DFT results

DFT (r2SCAN) run on As2O6Pb in P63/mcm finished: hull distance = 0.0 meV atom⁻¹, cohesive energy = 4.24 eV/atom, ρ_calc = 6.58 g/cc, formation energy E_f calculated with spin–orbit coupling (SOC) = -1.351 eV/atom; vs experiment: As2O6Pb (P-31m): density 6.42 g/cm³ (288 K, specific gravity 15/15 C, crystalline salt)